Simulation summary

Within HSE06 hybrid DFT, LaPd2SbAs in P4/nmm is found to have a unit cell volume (Z = 2) of 211.0 Å³.